Calculated properties

Al8Ag3Sr3 [Immm] was studied in DFT (r2SCAN), where its average partial charge on strontium by Bader partitioning equals 1.30 e, its average partial charge on silver by Bader partitioning equals -1.09 e and its average partial charge on aluminum by Bader partitioning equals -0.08 e.
CsTlSe2O8 [R-3] was studied in DFT (r2SCAN), where its average partial charge on cesium by Bader partitioning equals 0.92 e, its average partial charge on thallium by Bader partitioning equals 1.83 e, its average partial charge on selenium by Bader partitioning equals 2.96 e and its average partial charge on oxygen by Bader partitioning equals -1.08 e.
Within DFT (r2SCAN), La3Rh4Si4 [I-43m] is found to have an average partial charge on lanthanum by Bader partitioning of 1.48 e, an average partial charge on rhodium by Bader partitioning of -1.14 e and an average partial charge on silicon by Bader partitioning of 0.04 e.
Within r2SCAN+U, TiCe2LiO6 [P21/c] is found to have an average partial charge on lithium by Bader partitioning of 0.90 e, an average partial charge on cerium by Bader partitioning of 2.31 e, an average partial charge on titanium by Bader partitioning of 2.33 e and an average partial charge on oxygen by Bader partitioning of -1.31 e.
Within r2SCAN+rVV10, La6IrSb2 [P-62m] is found to have an average partial charge on lanthanum by Bader partitioning of 0.98 e, an average partial charge on iridium by Bader partitioning of -2.31 e and an average partial charge on antimony by Bader partitioning of -1.79 e.
PuULi2N4 [I-4m2] was studied in DFT (r2SCAN), where its average partial charge on lithium by Bader partitioning equals 0.88 e, its average partial charge on uranium by Bader partitioning equals 2.51 e, its average partial charge on plutonium by Bader partitioning equals 2.09 e and its average partial charge on nitrogen by Bader partitioning equals -1.59 e.
Within DFT (r2SCAN), Co2Rh3Pt4 [C2/m] is found to have an average partial charge on cobalt by Bader partitioning of 0.64 e, an average partial charge on rhodium by Bader partitioning of 0.06 e and an average partial charge on platinum by Bader partitioning of -0.37 e.
Zn2AuMgSr [Imm2] was studied in DFT (r2SCAN), where its average partial charge on strontium by Bader partitioning equals 1.39 e, its average partial charge on magnesium by Bader partitioning equals 1.44 e, its average partial charge on gold by Bader partitioning equals -1.64 e and its average partial charge on zinc by Bader partitioning equals -0.59 e.
Within DFT (r2SCAN), Al2GaPdRh2Hf3 [Amm2] is found to have an average partial charge on hafnium by Bader partitioning of 1.63 e, an average partial charge on rhodium by Bader partitioning of -2.34 e, an average partial charge on palladium by Bader partitioning of -2.41 e, an average partial charge on gallium by Bader partitioning of -0.25 e and an average partial charge on aluminum by Bader partitioning of 1.22 e.
Y5CS5 [C2/m] was studied in DFT (r2SCAN), where its average partial charge on yttrium by Bader partitioning equals 1.91 e, its average partial charge on carbon by Bader partitioning equals -2.32 e and its average partial charge on sulfur by Bader partitioning equals -1.44 e.
Y4SiPTe2 [P2/m] was studied in r2SCAN+rVV10, where its average partial charge on yttrium by Bader partitioning equals 1.74 e, its average partial charge on silicon by Bader partitioning equals -2.16 e, its average partial charge on phosphorus by Bader partitioning equals -2.01 e and its average partial charge on tellurium by Bader partitioning equals -1.40 e.
PtPdTc6 [P-6m2] was studied in DFT (r2SCAN), where its average partial charge on technetium by Bader partitioning equals 0.27 e, its average partial charge on palladium by Bader partitioning equals -0.62 e and its average partial charge on platinum by Bader partitioning equals -1.01 e.
Co3Al [Pm-3m] was studied in DFT (r2SCAN), where its average partial charge on cobalt by Bader partitioning equals -0.62 e and its average partial charge on aluminum by Bader partitioning equals 1.86 e.
Ni9CuSn2 [P4/mmm] was studied in DFT (r2SCAN), where its average partial charge on nickel by Bader partitioning equals -0.13 e, its average partial charge on copper by Bader partitioning equals 0.03 e and its average partial charge on tin by Bader partitioning equals 0.57 e.
Within r2SCAN+rVV10, LaPTe [Pnma] is found to have an average partial charge on lanthanum by Bader partitioning of 1.66 e, an average partial charge on phosphorus by Bader partitioning of -0.63 e and an average partial charge on tellurium by Bader partitioning of -1.03 e.
HoLiS2 [R-3m] was studied in DFT (r2SCAN), where its average partial charge on lithium by Bader partitioning equals 0.91 e, its average partial charge on holmium by Bader partitioning equals 1.95 e and its average partial charge on sulfur by Bader partitioning equals -1.43 e.